1. Hf₄In₂CP [P3̄m1]: DFT (r2SCAN) interband contribution to ε_2 at 3 eV 14, interband contribution to ε_2 at 5 eV 9.0
2. EuCuOSe [P4/nmm]: DFT (r2SCAN) interband contribution to ε_2 at 0.5 eV 24, interband contribution to ε_2 at 0.75 eV 5.0, interband contribution to ε_2 at 1 eV 2.6, interband contribution to ε_2 at 1.25 eV 1.1, interband contribution to ε_2 at 1.5 eV 1.0, interband contribution to ε_2 at 2 eV 1.6
3. CrFe2Ru [P4/mmm]: DFT (r2SCAN) interband contribution to ε_2 at 3 eV 23, interband contribution to ε_2 at 5 eV 7.7
4. ScMg₂ [Cmcm]: DFT (r2SCAN) interband contribution to ε_2 at 0.5 eV 68, interband contribution to ε_2 at 0.75 eV 52, interband contribution to ε_2 at 1 eV 44, interband contribution to ε_2 at 1.25 eV 25, interband contribution to ε_2 at 1.5 eV 19, interband contribution to ε_2 at 2 eV 16
5. Hf₅TaRu₄ [P4/mmm]: DFT (r2SCAN) interband contribution to ε_2 at 3 eV 16, interband contribution to ε_2 at 5 eV 13
6. Hf5Ga2Sb [I4/mcm]: DFT (r2SCAN) interband contribution to ε_2 at 3 eV 13, interband contribution to ε_2 at 5 eV 11
7. Pt₂Ga₅ [C2/c]: DFT (r2SCAN) interband contribution to ε_2 at 0.5 eV 53, interband contribution to ε_2 at 0.75 eV 38, interband contribution to ε_2 at 1 eV 35, interband contribution to ε_2 at 1.25 eV 35, interband contribution to ε_2 at 1.5 eV 37, interband contribution to ε_2 at 2 eV 33
8. La₂AgSe [Cmcm]: r2SCAN+rVV10 interband contribution to ε_2 at 3 eV 4.9, interband contribution to ε_2 at 5 eV 6.7